DFT results

Q: What does r²SCAN+U give for Ba2MnCrO6 (space group Fm-3m)?
A: The unit cell volume (Z = 4) is 480.0 Å³ and the volume per atom is 12.00 Å³.

Task: estimate the GGA-PBEsol result for MgCd₄Te₅ (space group I4̄m2, tetragonal).
Answer: conventional cell volume 680.0 Å³ and number of formula units Z 2

Q: What does GGA-PBE give for AlGaN2 (space group Cm)?
A: The cell volume V (16 atoms) is 179.2 Å³ and the volume per atom is 11.20 Å³.

Q: What does GGA-PBEsol give for Ca₃AsBr₃ (space group Pm3̄m, cubic)?
A: The cell volume is 201.4 Å³ and the number of formula units Z is 1.

Q: What does SG4 give for TiVMoRu (space group F4̄3m, cubic)?
A: The cell volume is 225.1 Å³, the number of atoms in the cell is 16 and the volume per atom is 14.07 Å³.

Q: What does GGA-PBE give for Ta₅Fe₂Co₃C₅ (space group Pmmn, orthorhombic)?
A: The volume of the unit cell is 312.6 Å³ and the number of atoms in the cell is 30.

Q: What does PET-MAD-S 1.6+D3(BJ) (machine-learned potential) give for Ga₃PAs₂ (space group P6₃mc, hexagonal)?
A: The conventional cell volume is 259.1 Å³ and the number of formula units Z is 2.

Task: estimate the PBE+D3(BJ) result for B4N3Sb (space group P-6m2).
Answer: unit-cell volume 102.1 Å³ and number of atoms in the cell 8

Q: What does SCAN+rVV10 give for SbS₂ (space group C2, monoclinic)?
A: The cell volume V (Z = 8) is 571.7 Å³ and the volume per atom is 23.82 Å³.

Q: What does PET-MAD-S 1.6 (machine-learned potential) give for FeSi-type RuSi (space group P213)?
A: The unit-cell volume is 104.9 Å³, the number of formula units Z is 4 and the volume per atom is 13.11 Å³.

Task: estimate the GGA-PBEsol result for monoclinic ThC₂.
Answer: volume of the unit cell (Z = 4) 181.6 Å³

Q: What does r²SCAN give for BaNi₂Cd (space group R3̄m, rhombohedral)?
A: The cell volume V (hexagonal axes, 12 atoms) is 274.6 Å³ and the volume per atom is 22.88 Å³.